First-principles data

Ag₅Zn₂ (P1̄) by PET-MAD-S 1.6 (machine-learned potential) → cell volume (7 atoms) 114.9 Å³, volume per atom 16.42 Å³
zircon (ZrSiO₄) by r2SCAN+rVV10 → cell volume 261.1 Å³, number of atoms in the cell 24, volume per atom 10.88 Å³
LiMg (P4/mmm) by PBEsol → cell volume 39.78 Å³, number of atoms in the cell 2
EuHgCl₄ (I4₁/a) by PBE+U → cell volume 685.9 Å³, number of formula units Z 4
antiperovskite Li₃TeH by r2SCAN → cell volume 73.09 Å³, number of atoms in the cell 5, volume per atom 14.62 Å³
Na₂CrCl₄ (P2₁/c) by r2SCAN+rVV10 → cell volume 306.5 Å³, number of formula units Z 2
indium gallium zinc oxide (ZnInGaO₄) (R3m) by HSE06 → cell volume (hexagonal axes) 244.9 Å³, number of formula units Z 3
Ta₂BS₂ (R3̄m) by r2SCAN+rVV10 → cell volume (hexagonal axes, Z = 3) 239.7 Å³
AgHg4O4F (C2/c) by r2SCAN+rVV10 → cell volume 593.2 Å³, number of atoms in the cell 40, volume per atom 14.83 Å³
Cs₂SrMnBr₆ (Fm3̄m) by MACE-MPA-0 (machine-learned potential) → cell volume 1505 Å³, number of atoms in the cell 40, volume per atom 37.63 Å³
Rb2TiIr2WO12 (Cm) by r2SCAN → cell volume (36 atoms) 528.5 Å³, volume per atom 14.68 Å³
Sn₂SeTe (Pmn2₁) by rev-vdW-DF2 → cell volume 239.3 Å³, number of atoms in the cell 8
Pb₃InPSe₃ (R3m) by rev-vdW-DF2 → cell volume (hexagonal axes, 24 atoms) 694.3 Å³
CaZn₂GaAl (C2) by PET-OMat-S (machine-learned potential) → cell volume 194.6 Å³, number of formula units Z 2
L12 TiAl3 (Pm-3m) by EAM (force field) → cell volume 66.45 Å³, number of formula units Z 1
TaVMn₄ (F4̄3m) by r2SCAN → cell volume 324.5 Å³, number of atoms in the cell 24